formula; symmetry; functional; mean distance from the Cr site to its first shell of neighbours [Å]
TiCr5; C2/m; r2SCAN; 2.583